N₂TaY in Pnma; PBEsol; shear modulus: 148 GPa; Young's modulus: 368 GPa
zinc indate in Pnma; r2SCAN; shear modulus: 42.3 GPa; Young's modulus: 113 GPa; Poisson ratio: 0.34; density: 6.62 g/cm³; hydrostatic bulk modulus: 110 GPa; universal anisotropy index: 2.3
CuPN2 in I-42d; r2SCAN; shear modulus: 108 GPa; Young's modulus: 278 GPa; Poisson ratio: 0.29; density: 5.32 g/cm³; hydrostatic bulk modulus: 220 GPa; universal anisotropy index: 0.36
S₅SiY₂ in P2₁/c; r2SCAN; shear modulus: 32.2 GPa; Young's modulus: 83.6 GPa; Poisson ratio: 0.30; density: 3.60 g/cm³; hydrostatic bulk modulus: 68.9 GPa; universal anisotropy index: 0.55
ErPt2Si in Pnma; r2SCAN; shear modulus: 61.2 GPa; Young's modulus: 163 GPa; Poisson ratio: 0.34; density: 14.2 g/cm³; hydrostatic bulk modulus: 161 GPa
Y2Au4Zn in C2/m; r2SCAN; shear modulus: 23.1 GPa; Young's modulus: 64.5 GPa; Poisson ratio: 0.40; density: 11.8 g/cm³; hydrostatic bulk modulus: 103 GPa; universal anisotropy index: 5.1
BFrO₂ in Pnma; r2SCAN+rVV10; shear modulus: 13 GPa; Young's modulus: 35 GPa
BiO₄Te in C2; r2SCAN; shear modulus: 37.4 GPa; Young's modulus: 97.4 GPa; Poisson ratio: 0.30; density: 7.92 g/cm³; hydrostatic bulk modulus: 79.7 GPa; universal anisotropy index: 0.66
CoGaRuTi in F4̄3m; r2SCAN; shear modulus: 119 GPa; Young's modulus: 303 GPa; Poisson ratio: 0.27; density: 8.88 g/cm³; hydrostatic bulk modulus: 222 GPa; universal anisotropy index: 0.01
CdHg₂MgSe₄ in I4̄2m; r2SCAN+rVV10; shear modulus: 14 GPa; Young's modulus: 38 GPa
N₂SSbTi₄ in P6̄m2; r2SCAN; shear modulus: 89.4 GPa; Young's modulus: 229 GPa; Poisson ratio: 0.28; density: 5.82 g/cm³; hydrostatic bulk modulus: 172 GPa; universal anisotropy index: 0.28
Fe₄GaGeMoTa in P4/mmm; r2SCAN; shear modulus: 92 GPa; Young's modulus: 234 GPa
MoO₆Rh₂ in P3̄1m; r2SCAN; shear modulus: 117 GPa; Young's modulus: 306 GPa; Poisson ratio: 0.31; density: 7.08 g/cm³; hydrostatic bulk modulus: 260 GPa; universal anisotropy index: 1.5
Al₅La₂Ni₄ in Fmmm; r2SCAN; shear modulus: 52.4 GPa; Young's modulus: 134 GPa; Poisson ratio: 0.28; density: 5.59 g/cm³; hydrostatic bulk modulus: 99.8 GPa; universal anisotropy index: 0.38
Eu2B2O5 in P-1; r2SCAN; shear modulus: 28 GPa; Young's modulus: 73 GPa
InPt₂SbZr₂ in I4̄2d; r2SCAN; shear modulus: 65.5 GPa; Young's modulus: 170 GPa; Poisson ratio: 0.30; density: 10.3 g/cm³; hydrostatic bulk modulus: 142 GPa; universal anisotropy index: 0.07
yttrium sulfide in C2/m; r2SCAN; shear modulus: 34 GPa; Young's modulus: 84 GPa
clinosafflorite (cobalt diarsenide); r2SCAN; shear modulus: 104 GPa; Young's modulus: 252 GPa; Poisson ratio: 0.20; density: 7.54 g/cm³; hydrostatic bulk modulus: 140 GPa; universal anisotropy index: 0.67; vs measured: density 7.2 g/cm³
Ba2MnInSe5 in Cmc21; r2SCAN+rVV10; shear modulus: 12.7 GPa; Young's modulus: 34.5 GPa; Poisson ratio: 0.36; density: 5.47 g/cm³; hydrostatic bulk modulus: 39.9 GPa; universal anisotropy index: 2.2
LaRuIn5 in P4/mmm; r2SCAN; shear modulus: 43.3 GPa; Young's modulus: 109 GPa; Poisson ratio: 0.25; density: 7.96 g/cm³; hydrostatic bulk modulus: 73.6 GPa; universal anisotropy index: 0.04
Ir₃NbW₂ in P4/mmm; r2SCAN; shear modulus: 175 GPa; Young's modulus: 446 GPa; Poisson ratio: 0.27; density: 18.9 g/cm³; hydrostatic bulk modulus: 328 GPa; universal anisotropy index: 0.69
NbW₅ in Cmmm; r2SCAN; shear modulus: 138 GPa; Young's modulus: 359 GPa; Poisson ratio: 0.30; density: 17.3 g/cm³; hydrostatic bulk modulus: 294 GPa; universal anisotropy index: 0.08
monoclinic sodium manganese dioxide; r2SCAN+U; shear modulus: 70.1 GPa; Young's modulus: 172 GPa; Poisson ratio: 0.23; density: 4.23 g/cm³; hydrostatic bulk modulus: 95.9 GPa; universal anisotropy index: 0.82; vs measured: NaMnO2 (β, Pmmn): density 4.2 g/cm³
Ba₃FeSe₆U in R3̄c; r2SCAN+rVV10; shear modulus: 28.5 GPa; Young's modulus: 72.0 GPa; Poisson ratio: 0.26; density: 6.23 g/cm³; hydrostatic bulk modulus: 50.1 GPa; universal anisotropy index: 0.13
AlPtTh in P6̄2m; r2SCAN; shear modulus: 51.1 GPa; Young's modulus: 135 GPa; Poisson ratio: 0.32; density: 11.8 g/cm³; hydrostatic bulk modulus: 125 GPa; universal anisotropy index: 0.24
potassium dibromotetranitroplatinate(IV) in P2₁/c; r2SCAN; shear modulus: 10.7 GPa; Young's modulus: 27.0 GPa; Poisson ratio: 0.26; density: 3.56 g/cm³; hydrostatic bulk modulus: 18.5 GPa; universal anisotropy index: 0.34
Mg2Pd5P2 in P4/mmm; r2SCAN; shear modulus: 48.1 GPa; Young's modulus: 130 GPa; Poisson ratio: 0.35; density: 7.75 g/cm³; hydrostatic bulk modulus: 139 GPa; universal anisotropy index: 0.28
Al₂Co₃O₁₂Si₃ in Ia3̄d; r2SCAN+U; shear modulus: 94.9 GPa; Young's modulus: 244 GPa; Poisson ratio: 0.28; density: 4.48 g/cm³; hydrostatic bulk modulus: 187 GPa; universal anisotropy index: 0.00
Ca₈CuMg₂ in C2/m; r2SCAN; shear modulus: 9.2 GPa; Young's modulus: 24.1 GPa; Poisson ratio: 0.32; density: 1.88 g/cm³; hydrostatic bulk modulus: 22.1 GPa; universal anisotropy index: 0.79
IrNi₄Rh₃ in C2/m; r2SCAN; shear modulus: 109 GPa; Young's modulus: 283 GPa; Poisson ratio: 0.30; density: 12.2 g/cm³; hydrostatic bulk modulus: 234 GPa; universal anisotropy index: 0.48
FeGeMn in P3̄m1; r2SCAN; shear modulus: 56.1 GPa; Young's modulus: 141 GPa; Poisson ratio: 0.25; density: 7.74 g/cm³; hydrostatic bulk modulus: 86.5 GPa; universal anisotropy index: 0.70
lanthanum sulfide in Ia3̄; r2SCAN+rVV10; shear modulus: 19.1 GPa; Young's modulus: 51.8 GPa; Poisson ratio: 0.36; density: 4.13 g/cm³; hydrostatic bulk modulus: 60.7 GPa; universal anisotropy index: 0.06; vs measured: La2S3 (cubic, I-43d): density 5.01 g/cm³ (theoretical density)